DFT results

Within DFT-r2SCAN, ScBr$_{3}$(ClO$_{2}$)$_{2}$ [No. 5] is found to have a total magnetic moment per atom of 0.00 μB/atom.
Cr$_{3}$TiTe$_{6}$ [No. 163] was studied in DFT-r2SCAN, where its total magnetic moment per atom equals 1.00 μB/atom.
HfZrAs$_{2}$Br$_{2}$ [No. 25] was studied in r²SCAN+rVV10, where its total magnetic moment per atom equals 0.00 μB/atom.
Within DFT-r2SCAN, SmInSn$_{2}$ [No. 123] (remark: 4f moments left out) is found to have a total magnetic moment per atom of 0.00 μB/atom.